DFT results

Q: What does r2SCAN give for the (001) face of lutetium oxyorthosilicate (space group P2<sub>1</sub>/c) (O-terminated, with a half-occupied layer of Lu<sub>2</sub>Si<sub>2</sub>O<sub>2</sub>, O, O and O beneath)?
A: The E<sub>SS</sub> − E<sub>V</sub> (filled surface states) is 1.11 eV and the direction-averaged surface stress (tensile positive) is 1.5 N/m.

Q: What does HSE06 give for Zr<sub>2</sub>ScBa<sub>3</sub>O<sub>9</sub> (space group P-3m1)?
A: The computed E<sub>g</sub> (one spin channel) is 5.40 eV.

Task: estimate the LAK result for Ti<sub>3</sub>Ta<sub>2</sub>C<sub>2</sub>N<sub>3</sub> (space group P3m1) (remark: doubtful: it includes the strain energy of another functional's geometry).
Answer: enthalpy of formation -0.91 eV per atom

Task: estimate the r2SCAN result for Y4PdS2 (space group Cmcm).
Answer: main component V<sub>zz</sub> of the EFG tensor at S -0.22 ×10²¹ V/m², S quadrupolar asymmetry parameter η<sub>Q</sub> 0.28, S quadrupolar coupling constant C<sub>Q</sub> (absolute value) 0.362 MHz and maximum sulfur nuclear quadrupole resonance (NQR) frequency 0.183 MHz